DFT results

We ran r²SCAN on YBi3Ru4O14 (R-3m, no. 166) and found that its total spin moment (SOC included) is 0.34 μB per formula unit.

When Ti2Mn2RuIrSi2 (P-4m2, no. 115) is calculated with r²SCAN, the total spin moment (SOC included) is 0.93 μB per formula unit.

We ran r²SCAN on Sc12Co5Sn (Immm, no. 71) and found that its total spin moment (SOC included) is 0.45 μB per formula unit.

We ran r²SCAN on Sc2HfZn5 (I4/mmm, no. 139) and found that its total spin moment (SOC included) is 0.39 μB per formula unit.

When La5Sn2Ge (Pbam) is calculated with r²SCAN, the total spin moment (SOC included) is 2.76 μB per formula unit.

We ran r²SCAN on Ti5B2Bi (I4/mcm, no. 140) and found that its total spin moment (SOC included) is 2.29 μB per formula unit.

When Ca4RhSb (C2/c) is calculated with r²SCAN, the total spin moment (SOC included) is 0.20 μB per formula unit.

When Ti12Sb3Te (Pmmm, no. 47) is calculated with r²SCAN, the total spin moment (SOC included) is 9.16 μB per formula unit.

When NbV6Sn6 (P6/mmm, no. 191) is calculated with r²SCAN, the total spin moment (SOC included) is 1.08 μB per formula unit.

When HfV4Mo (F-43m, no. 216) is calculated with r²SCAN, the total spin moment (SOC included) is 0.61 μB per formula unit.

We ran r²SCAN on Li6PaO6 (R-3m, no. 166) and found that its total spin moment (SOC included) is 0.62 μB per formula unit.

We ran r2SCAN+U+rVV10 on V3IBr7 (Cm, no. 8) and found that its total spin moment (SOC included) is 7.00 μB per formula unit.

When CeAm3O8 (R-3m, no. 166) is calculated with r²SCAN, the total spin moment (SOC included) is 14.51 μB per formula unit.

We ran r²SCAN on Ti8Bi2Te (C2/m, no. 12) and found that its total spin moment (SOC included) is 1.83 μB per formula unit.

We ran r²SCAN on K3Ir2O6 (R-3, no. 148) and found that its total spin moment (SOC included) is 0.70 μB per formula unit.

When Ba4LuPt3O12 (C2/m, no. 12) is calculated with r²SCAN, the total spin moment (SOC included) is 0.38 μB per formula unit.